First-principles data

## Al4Ag2MoNb (P-4m2)
DFT-LDA results
unit cell volume (Z = 1): 123.7 Å³

## KRb5O2Te (P4/mmm)
mBEEF results
unit-cell volume: 355.2 Å³
number of formula units Z: 1